Calculated properties

r2SCAN+D4 run on ZrTiTe4 (P2/m) finished: density = 6.08 g/cm³, energy above competing phases = 15 meV/atom, states at Fermi level = 0.32 per eV per atom
PBE run on tetragonal MnGe2 (I4/mcm) finished: density = 7.49 g/cm³, energy above competing phases = 46 meV/atom, cohesive energy = 3.82 eV/atom, states at Fermi level = 0.54 per eV per atom
r2SCAN+rVV10 run on K3BiBr6 (P21/c) finished: density = 3.80 g/cm³, energy above competing phases = 17 meV/atom, cohesive energy = 2.96 eV/atom
r2SCAN run on LiYBiSb (P4/nmm), no spin finished: density = 6.93 g/cm³, cohesive energy = 3.47 eV/atom, states at Fermi level = 0.243 per eV per atom